{"compound": "SrPdSb", "space_group": "P-6m2", "method": "r2SCAN+rVV10", "mean Bader charge (Sr) [e]": 1.44, "mean Bader charge (Pd) [e]": -0.82, "mean Bader charge (Sb) [e]": -0.62}
{"compound": "Ni(CH3O2N2)2·2H2O", "space_group": "C2/c", "method": "r2SCAN+U+rVV10", "mean Bader charge (Ni) [e]": 1.32, "mean Bader charge (C) [e]": 2.19, "mean Bader charge (O) [e]": -1.28, "mean Bader charge (N) [e]": -0.84, "mean Bader charge (H) [e]": 0.53}
{"compound": "Sc4C", "space_group": "P-3m1", "method": "r²SCAN", "mean Bader charge (C) [e]": -2.30}
{"compound": "Sc4W2Ga3C3", "space_group": "C2/c", "method": "r²SCAN", "mean Bader charge (Sc) [e]": 1.61, "mean Bader charge (W) [e]": 0.92, "mean Bader charge (Ga) [e]": -0.86, "mean Bader charge (C) [e]": -1.90}
{"compound": "Rb2KInF6", "space_group": "Fm-3m", "method": "r²SCAN", "mean Bader charge (Rb) [e]": 0.92, "mean Bader charge (K) [e]": 0.88, "mean Bader charge (In) [e]": 2.17, "mean Bader charge (F) [e]": -0.82}
{"compound": "bismuth(III) oxide", "space_group": "Fdd2", "method": "r²SCAN", "mean Bader charge (Bi) [e]": 1.87, "mean Bader charge (O) [e]": -1.25}
{"compound": "Na2AgSbI6", "space_group": "R3", "method": "r2SCAN+rVV10", "mean Bader charge (Na) [e]": 0.86, "mean Bader charge (Ag) [e]": 0.42, "mean Bader charge (Sb) [e]": 1.04, "mean Bader charge (I) [e]": -0.53}
{"compound": "C5H10ErNO8", "space_group": "P21", "method": "r2SCAN+rVV10", "mean Bader charge (N) [e]": -1.18, "mean Bader charge (H) [e]": 0.20, "mean Bader charge (Er) [e]": 2.34, "mean Bader charge (C) [e]": 1.42, "mean Bader charge (O) [e]": -1.29}
{"compound": "NbNi2Se3", "space_group": "P21/m", "method": "r2SCAN+rVV10", "mean Bader charge (Ni) [e]": 0.12, "mean Bader charge (Nb) [e]": 1.51, "mean Bader charge (Se) [e]": -0.58}
{"compound": "UP2O7", "space_group": "P1", "method": "r2SCAN+U", "mean Bader charge (U) [e]": 2.85, "mean Bader charge (P) [e]": 3.91, "mean Bader charge (O) [e]": -1.52}
{"compound": "YIn2AlS6", "space_group": "C2/c", "method": "r2SCAN+rVV10", "mean Bader charge (Y) [e]": 2.07, "mean Bader charge (In) [e]": 1.41, "mean Bader charge (Al) [e]": 2.34, "mean Bader charge (S) [e]": -1.21}
{"compound": "C3H5N4NaO6", "space_group": "P21/c", "method": "r2SCAN+rVV10", "mean Bader charge (Na) [e]": 0.90, "mean Bader charge (C) [e]": 0.64, "mean Bader charge (O) [e]": -0.59, "mean Bader charge (N) [e]": -0.24, "mean Bader charge (H) [e]": 0.33}
{"compound": "LiPaAt6", "space_group": "C2", "method": "r2SCAN+rVV10", "mean Bader charge (Li) [e]": 0.90, "mean Bader charge (Pa) [e]": 1.98, "mean Bader charge (At) [e]": -0.48}
{"compound": "CuAuGa2Te4", "space_group": "I-42m", "method": "r2SCAN+rVV10", "mean Bader charge (Cu) [e]": 0.20, "mean Bader charge (Au) [e]": -0.29, "mean Bader charge (Ga) [e]": 0.68, "mean Bader charge (Te) [e]": -0.32}
{"compound": "LiNi2P2", "space_group": "I4/mmm", "method": "r²SCAN", "mean Bader charge (Li) [e]": 0.89, "mean Bader charge (Ni) [e]": 0.08, "mean Bader charge (P) [e]": -0.52}
{"compound": "Ni8Ir2Zn", "space_group": "C2/m", "method": "r²SCAN", "mean Bader charge (Ni) [e]": 0.06, "mean Bader charge (Ir) [e]": -0.40, "mean Bader charge (Zn) [e]": 0.30}
{"compound": "Rh2MnGe", "space_group": "P4/mmm", "method": "r²SCAN", "mean Bader charge (Rh) [e]": -0.60, "mean Bader charge (Mn) [e]": 0.90, "mean Bader charge (Ge) [e]": 0.30}
{"compound": "V6Ru5Rh", "space_group": "C2/m", "method": "r²SCAN", "mean Bader charge (V) [e]": 1.09, "mean Bader charge (Ru) [e]": -1.09, "mean Bader charge (Rh) [e]": -1.09}
{"compound": "Cu2MnSnTe2S2", "space_group": "C2", "method": "r²SCAN", "mean Bader charge (Cu) [e]": 0.40, "mean Bader charge (Mn) [e]": 1.08, "mean Bader charge (Sn) [e]": 1.10, "mean Bader charge (Te) [e]": -0.54, "mean Bader charge (S) [e]": -0.95}
{"compound": "CoIrZnGa", "space_group": "F-43m", "method": "r²SCAN", "mean Bader charge (Co) [e]": 0.13, "mean Bader charge (Ir) [e]": -1.20, "mean Bader charge (Zn) [e]": 0.47, "mean Bader charge (Ga) [e]": 0.60}
{"compound": "La3PdCu3", "space_group": "Imm2", "method": "r²SCAN", "mean Bader charge (La) [e]": 1.25, "mean Bader charge (Pd) [e]": -1.14, "mean Bader charge (Cu) [e]": -0.87}
{"compound": "SrIn5Ga2", "space_group": "Immm", "method": "r²SCAN", "mean Bader charge (Sr) [e]": 1.40, "mean Bader charge (In) [e]": -0.09, "mean Bader charge (Ga) [e]": -0.49}
{"compound": "Pd2HfSb", "space_group": "P63/mmc", "method": "r²SCAN", "mean Bader charge (Pd) [e]": -0.89, "mean Bader charge (Hf) [e]": 1.80, "mean Bader charge (Sb) [e]": -0.01}
{"compound": "GaHf2Te4", "space_group": "C2/m", "method": "r2SCAN+rVV10", "mean Bader charge (Ga) [e]": 0.45, "mean Bader charge (Hf) [e]": 1.74, "mean Bader charge (Te) [e]": -0.98}